Calculations on YTc2 (Fd-3m) with r²SCAN yield a bulk modulus of 176 GPa. Calculations on Zr4SnC2 (Cmcm) with r²SCAN yield a volume-specific absorption cross-section σ_abs/V of a small sphere in H₂O (400–700 nm) of 13 μm²/μm³ and a volume-specific absorption cross-section σ_abs/V of a small sphere in H₂O (700–1350 nm) of 6.8 μm²/μm³. Calculations on TaVSi (P-62m, no. 189) with r²SCAN yield a logarithmic volume derivative of the magnetic moment of 1.53 and a modulus of hydrostatic compression of 206 GPa. Calculations on Sn on Sb's site in ZrRhSb (F-43m) with r²SCAN with HSE06 band edges yield an E(0/-) - E_VBM of 0.03 eV and an E_CBM - E(0/-) of 1.51 eV. With r²SCAN, we obtain for Mg3PdO2(BO3)2 (C2/m, no. 12) (T/K = 600) an upper cut-off frequency enclosing 50% of the integrated spectral thermal conductivity κ(ω) of 124 cm^-1 and an upper cut-off frequency enclosing 90% of the integrated spectral thermal conductivity κ(ω) of 272 cm^-1. Experiment gives MgTe (phase not stated) a cohesive energy of 132 kcal/mol (four-coordinate structure). Experiment gives MgTe (wurtzite, P63mc) a density of 3.86 g/cm³ (calculated density). With r²SCAN+rVV10, we obtain for NiAs-type magnesium telluride (P63/mmc, no. 194) a theoretical density of 4.85 g/cm³, an E_compound − E_competing phases of 23 meV atom⁻¹ and a cohesive energy (E_coh) of 3.17 eV atom⁻¹. Calculations on La3YTi4O14 (R-3m, no. 166) with r²SCAN yield a La 5d orbital occupancy per atom of 1.1, a centroid of the occupied La 5d PDOS (E_VBM = 0) of -2.72 eV, a La 4f orbital occupancy per atom of 0.2, a centroid of the occupied La 4f PDOS (E_VBM = 0) of -1.62 eV, an Y 4d orbital occupancy per atom of 1.1 and a centroid of the occupied Y 4d PDOS (E_VBM = 0) of -2.62 eV. With r²SCAN, we obtain for ErZn2 (Imma, no. 74) an electron–phonon coupling constant λ of 0.43, a percentage of the electron-phonon coupling constant λ from the three lowest branches of 29 %, a superconducting transition temperature neglecting 4f magnetic moments of 0.34 K, a superconducting transition temperature from an anisotropic calculation without 4f moments of 0.35 K, a superconducting transition temperature from the McMillan equation without 4f moments of 0.39 K and an Allen-Dynes superconducting critical temperature in the absence of 4f moments of 0.39 K. With r²SCAN + SOC, we obtain for p-type transport in Sr3Se2S (Immm, no. 71) a highest power factor normalised by the relaxation time at room temperature of 6.5 ×10¹⁰ W/(m K² s), a highest power factor normalised by the relaxation time at 600 K of 20 ×10¹⁰ W/(m K² s) and a highest power factor normalised by the relaxation time at 900 K of 38 ×10¹⁰ W/(m K² s). Calculations on ZrNb2CN2 (I4/mmm, no. 139) with PBEsol yield a minimum optical phonon frequency ω_min at the Γ point (imaginary modes negative) of 135.8 cm^-1. With PBEsol+DMFT at 600 K with a fixed double counting, paramagnetic, we obtain for Co7Ni (Fm-3m, no. 225) (double counting: fixed, bands: pbesol, kelvin: 600) a gap in the paramagnetic DMFT spectral function of 0.0 eV, a DMFT mass enhancement of 2.20, a DMFT electronic specific heat coefficient per formula unit of 123.9 mJ/(mol K²), a maximum persistent local magnetic moment along one axis in the paramagnetic state (DMFT) of 0.80 Bohr magnetons and a largest equal-time local moment ⟨m_z²⟩^(1/2) from dynamical mean-field theory (DMFT) of 1.62 Bohr magnetons. With r²SCAN, we obtain for ScIrAl (Pnma) a real part of the relative permittivity at 633 nm of -0.22 and an imaginary dielectric function ε2(633 nm) of 17. Calculations on Mg6Ga5Sn (Immm, no. 71) with r²SCAN yield a (ρλ)_max (worst transport axis) of 9.84 ×10⁻¹⁶ Ω m². Calculations on MnAgTl2Te4 (I-42m, no. 121) with LDA yield an electronic DOS in a window of about ±0.2 eV centered on the Fermi energy of 0.394 states/eV per atom, a spin polarization near EF of -39.09 % and a maximum local spin moment of 3.616 Bohr magnetons. Calculations on GaS2 (Aea2) with r²SCAN+rVV10 yield a net magnetic moment μ of 0.00 Bohr magnetons per atom. With MACE-MPA-0 (machine-learned potential), we obtain for ZrTiPd (P4/nmm, no. 129) an elastic stiffness c44 of 47.70 GPa, a Poisson's ratio (Voigt–Reuss–Hill average) of 0.369, an aggregate compressional wave velocity VP of 4.767 km/s, a transverse wave speed cT in a polycrystalline solid of 2.170 km/s and a Debye temperature from elastic wave velocities of 277.0 K.